Calculated properties

formula, symmetry, system, theory, remark, result
AlVO4, I-4, hole transport, HSE06 + spin-orbit coupling, -, highest power factor over relaxation time (300 K) 37 ×10¹⁰ W/(m K² s); highest power factor over relaxation time (600 K) 58 ×10¹⁰ W/(m K² s); highest power factor over relaxation time (900 K) 69 ×10¹⁰ W/(m K² s)
Li5NBr2, Immm, free carriers (electrons), r2SCAN + spin-orbit coupling, -, "highest power factor over relaxation time (with a coefficient of at least 100 microvolt per K, 300 K) 2.5 ×10¹⁰ W/(m K² s); highest power factor over relaxation time (with a coefficient of at least 100 microvolt per K, 600 K) 7.0 ×10¹⁰ W/(m K² s); highest power factor over relaxation time (with a coefficient of at least 100 microvolt per K, 900 K) 20 ×10¹⁰ W/(m K² s)"
KAl2(PO4)2F·4H2O, Pba2, holes, r2SCAN + spin-orbit coupling, "The holes are so heavy that they may hop rather than move in bands, which the calculation assumes", highest power factor over relaxation time (300 K) 4.8 ×10¹⁰ W/(m K² s); highest power factor over relaxation time (600 K) 5.2 ×10¹⁰ W/(m K² s); highest power factor over relaxation time (900 K) 5.3 ×10¹⁰ W/(m K² s)
HgZnSe2, Cm, holes, r2SCAN + spin-orbit coupling, "The undoped crystal's own electrons and holes change the coefficient by 10 μV/K or more up to 10¹⁸ per cm³ at 600 K and up to 10¹⁹ at 900 K, and the second set's often at heavier doping and lower temperature too. Those values, of which some even have their sign reversed, hang on the gap, and on giving electrons and holes the same relaxation time. r2SCAN usually makes a gap too narrow. HSE06 gives these bands a gap of 0.84 eV", "highest power factor over relaxation time (with a coefficient of at least 100 microvolt per K, 300 K) 5.6 ×10¹⁰ W/(m K² s); highest power factor over relaxation time (with a coefficient of at least 100 microvolt per K, 600 K) 23 ×10¹⁰ W/(m K² s)"
TeSe2, C2, free carriers (electrons), HSE06 + spin-orbit coupling, -, "highest power factor over relaxation time (with a coefficient of at least 100 microvolt per K, 300 K) 3.6 ×10¹⁰ W/(m K² s); highest power factor over relaxation time (with a coefficient of at least 100 microvolt per K, 600 K) 47 ×10¹⁰ W/(m K² s)"
Zn2SnSiAs4, I-42m, hole transport, r2SCAN + spin-orbit coupling, "The undoped crystal's own electrons and holes change the coefficient by 10 μV/K or more up to 10¹⁹ per cm³ at 600 K and up to 10¹⁹ at 900 K, and the second set's often at heavier doping and lower temperature too. Those values, of which some even have their sign reversed, hang on the gap, and on giving electrons and holes the same relaxation time. r2SCAN usually makes a gap too narrow. HSE06 gives these bands a gap of 0.69 eV", highest power factor over relaxation time (300 K) 9.2 ×10¹⁰ W/(m K² s); highest power factor over relaxation time (600 K) 36 ×10¹⁰ W/(m K² s); highest power factor over relaxation time (900 K) 72 ×10¹⁰ W/(m K² s)
Ca12Al14O33, I-4, hole transport, HSE06 + spin-orbit coupling, "The holes are so heavy that they may hop rather than move in bands, which the calculation assumes", highest power factor over relaxation time (300 K) 0.073 ×10¹⁰ W/(m K² s); highest power factor over relaxation time (600 K) 0.039 ×10¹⁰ W/(m K² s); highest power factor over relaxation time (900 K) 0.026 ×10¹⁰ W/(m K² s)
Ca2Zr3O8, C2/m, hole transport, HSE06 + spin-orbit coupling, -, highest power factor over relaxation time (300 K) 26 ×10¹⁰ W/(m K² s); highest power factor over relaxation time (600 K) 33 ×10¹⁰ W/(m K² s); highest power factor over relaxation time (900 K) 35 ×10¹⁰ W/(m K² s)